compound	symmetry	theory	remark	net spin moment [μB/atom]
TaPaO5	Pmma	DFT-r2SCAN	-	0.00
AuRb4F5	R-3m	DFT-r2SCAN	-	0.00
VW	P4/nmm	DFT-r2SCAN	-	0.00
AlSiTe3	P-31m	DFT-r2SCAN	-	0.00
AcSbS	P4/nmm	DFT-r2SCAN	-	0.00
TiAg2SrSe4	I222	HSEsol	-	0.00
Al2Os2La	I4/mmm	DFT-r2SCAN	-	0.00
RbNb2O4	Cmc21	DFT-r2SCAN	the magnetic order is undecided	0.04